Crystal; Symmetry; System; expt.; Method; Remark; Result
orthorhombic Ge₄SSe₃; Pmn2₁; hole transport; -; HSE06 with spin–orbit coupling; -; highest power factor over relaxation time (with a coefficient of at least 100 microvolt per K, 600 K) 54 ×10¹⁰ W/(m K² s)
IrHCl4; C2/c; -; -; HSE06; -; "theoretical least direct gap 3.57 eV; theoretical band gap with spin-orbit coupling 3.45 eV; theoretical least direct gap with spin-orbit coupling 3.49 eV"
Fd-3m YRh2(110) on Im-3m Mo(110); -; -; -; r²SCAN+rVV10; -; "work of separation 4.52 J/m²; shortest distance across 2.39 Å; contact potential -0.491 eV"
monoclinic CaNb₂O₁₁P₂; C2/c; hole transport; -; r²SCAN with spin–orbit coupling; The holes are so heavy that they may hop rather than move in bands, which the calculation assumes; highest power factor over relaxation time (300 K) 4.6 ×10¹⁰ W/(m K² s)
tetragonal Ba₂BiK₂Sb; P4mm; -; -; r2SCAN; -; mean electron mass 0.26 electron masses
orthorhombic BaO₄Sr₃; Cmmm; (130) surface, outermost layer half a layer of BaSr, subsurface O; -; r2SCAN; -; surface energy 0.9 J/m²
MgNbCo2; Fm-3m; -; -; PBEsol; -; "lattice constant a 5.967 Å; density 7.349 g/cm³; mean distance to the nearest neighbour 2.584 Å; mean distance from Co to its 8 nearest neighbours 2.584 Å"
trigonal Ga₂Mg₂S₃Te₂; P3̄m1; -; -; r²SCAN+rVV10; -; "electrons per atom (filled shells, Ga 4s) 1.1; band centre from the valence band top (filled shells, Ga 4s) -7.35 eV; electrons per atom (filled shells, Ga 4p) 1.9; electrons per atom (filled shells, Te 5s) 1.7; band centre from the valence band top (filled shells, Te 5s) -10.83 eV; electrons per atom (filled shells, Te 5p) 4.2"
trigonal Ca₂Mg₃P₄Zn; P3̄m1; -; -; r²SCANh; -; static permittivity 14
tetragonal GeMnPd₆; P4/mmm; -; -; r2SCAN; -; "mean Bader charge (Mn) 0.97 e; mean Bader charge (Pd) -0.24 e; mean Bader charge (Ge) 0.49 e"
tetragonal B₄U; P4/mbm; -; formation enthalpy -245.7 kJ/mol (298 K); PBEsol; -; energy of formation -0.5 eV per atom
orthorhombic MnZr₃; Cmcm; -; -; r2SCAN; -; states at the Fermi level 1.08 per eV per atom
rhombohedral CdInPS; R3m; Vac_S defect; -; r²SCAN+rVV10 with HSE06 band edges; -; "transition level above valence band (+2/0) 0.56 eV; transition level below conduction band (+2/0) 1.02 eV"
MnPdZn2; I4/mmm; -; -; r²SCAN with spin–orbit coupling; -; "orbital moments (spins along a, Pd) 0.002 μB; orbital moments (spins along c, Pd) 0.003 μB"
CsRb2CuSiTe4; Cm; temperature: 300; -; Boltzmann equation in PET-MAD, on a structure that the potential relaxed and DFT didn't; -; "share of the lattice thermal conductivity that is tunnelling between modes at 300 K by the Boltzmann equation in a learned potential 26.09 %; share of the heat-carrying phonons' scattering that is by four-phonon collisions at 300 K by the Boltzmann equation in a learned potential 15.7 %; free path beyond which half of the heat is carried at 300 K by the Boltzmann equation in a learned potential 7.7 nm; lattice thermal conductivity along a at 300 K by the Boltzmann equation in a learned potential 0.31 W/(m K); lattice thermal conductivity along b at 300 K by the Boltzmann equation in a learned potential 0.24 W/(m K); lattice thermal conductivity along c at 300 K by the Boltzmann equation in a learned potential 0.41 W/(m K)"
tetragonal Mo₇Ti; P4/mmm; vanadium dopant on a Mo site (site 2 of 4), 1 out of 28; -; HSE06; -; substitution energy -0.2 eV
rhombohedral F₆PdZn; R3̄; Vac_F defect, in the growth environment that most promotes this defect; -; r²SCAN with HSE06 band edges; -; formation energy with Fermi level at valence band top (charge 0) 1.21 eV
rhombohedral Mg₂SSe₄Zn₃; R3m; under biaxial strain of -1.6% in the (101̄0) plane; -; HSE06; -; "lattice constant c 49.21 Å; density 4.226 g/cm³; mean distance to the nearest neighbour 2.442 Å; shortest distance from Zn to its first shell of neighbours 2.332 Å; longest distance from Zn to its first shell of neighbours 2.479 Å; strain normal to the (10-10) plane 1.421 %"
monoclinic F₈H₃Sb; P2₁; 121Sb Mössbauer parameters; -; r²SCAN+rVV10; -; "isomer shift against InSb (Sb) 9.60 mm/s; quadrupole coupling (Sb) -8.14 mm/s; field gradient Vzz (Sb) 18.6 ×10²¹ V/m²; field gradient's asymmetry (Sb) 0.17"
orthorhombic Ir₂NbNi₄Ta; Amm2; -; -; r2SCAN; -; "states at Fermi level with spin-orbit coupling 0.31 per eV per atom; cohesive energy with spin-orbit coupling 6.07 eV/atom"
Ba6TeSe3S2; C2/m; holes; -; r²SCAN with spin–orbit coupling; -; "highest power factor over relaxation time (300 K) 4.8 ×10¹⁰ W/(m K² s); highest power factor over relaxation time (600 K) 11 ×10¹⁰ W/(m K² s); highest power factor over relaxation time (900 K) 19 ×10¹⁰ W/(m K² s)"
orthorhombic Cu₃STe₂; Cmcm; -; -; r2SCAN; -; "unscreened plasma energy of free electrons 3.05 eV; least unscreened plasma energy over polarisations 1.68 eV; lowest plasmon 16.59 eV; sunlight absorbed by an opaque piece 59 %; width of hyperbolic range 0.46 eV"
hexagonal LiPd(101̄0)/orthorhombic Sb₂Se₃(100) interface; -; -; -; r²SCAN+rVV10 with HSE06 band edges; this method failed a lab check: a barrier's change between two metals on one substrate; "electron barrier 0.61 eV; hole barrier 0.73 eV"
rhombohedral Au₄CuIn₂La; R3̄m; -; -; r2SCAN; -; "plasma frequency 5.29 eV; rms Fermi velocity 8.16 ×10⁵ m/s; resistivity times mean free path 14.8 ×10⁻¹⁶ Ω m²; lowest plasma frequency 3.26 eV; highest plasma frequency 6.06 eV; resistivity times mean free path along best axis 11.6 ×10⁻¹⁶ Ω m²"
triclinic C₁₃H₉FN₄O₄; P1̄; -; -; r²SCAN+rVV10; -; "mean Bader basin volume (C) 9.8 Å³; mean Bader basin volume (H) 5.7 Å³; mean Bader basin volume (O) 16.2 Å³; mean Bader basin volume (N) 10.0 Å³; mean Bader basin volume (F) 14.4 Å³"
tetragonal Ge₂O₆Zr; P4₂/mnm; ion: H, by: interstitial, directions: 1; -; r²SCAN (on a learned potential's structures, which DFT didn't relax again where its forces were small, with any size correction from that potential's own relaxations); -; migration barrier for interstitial H along the easiest path 0.877 eV
hexagonal CdS; P6₃mc; -; CdS (hexagonal, P63mc): shear modulus 15 GPa (polycrystal, 293 K), Young's modulus 42 GPa (polycrystal, 293 K), Poisson's ratio 0.38 (293 K, polycrystal average from single-crystal data), density 4.82 g/cm³ (298 K), bulk modulus 59 GPa (polycrystal, 293 K); r²SCAN+rVV10; -; "shear modulus 16.0 GPa; Young's modulus 44.4 GPa; Poisson ratio 0.38; density 4.79 g/cm³; hydrostatic bulk modulus 63.0 GPa; universal anisotropy index 0.22"
orthorhombic As₂Cu₃; Cmcm; -; -; r²SCAN+rVV10; -; net moment 0.0 μB per atom
orthorhombic CrNpO₈Sc₂; Cmmm; -; -; r2SCAN; -; "hole mass (along a) 12 m_e; hole mass (along b) 13 m_e; hole mass (along c) 20 m_e"
orthorhombic Cu₂H₃K; Cmcm; -; -; r2SCAN; -; "electron density of states mass 0.72 m_e; effective density of conduction states at 300 K 1.5e+19 per cm³; distance to the next conduction band 0.00 eV; hole mass 1.2 m_e; hole density of states mass 7.3 m_e; effective density of valence states at 300 K 4.9e+20 per cm³"
rhombohedral CdO; R3m; -; CdO (Fm-3m): optical gap 2.5 eV (direct); revTPSS; -; theoretical band gap 0.0 eV
tetragonal Cu₂GaGeLa; P4/nmm; -; -; r2SCAN; -; "quadrupole coupling size (Ga) 24.2 MHz; highest NQR line (Ga) 12.1 MHz; field gradient Vzz (Ge) 3.33 ×10²¹ V/m²; field gradient's asymmetry (Ge) 0.00; quadrupole coupling size (Ge) 15.8 MHz; highest NQR line (Ge) 2.63 MHz"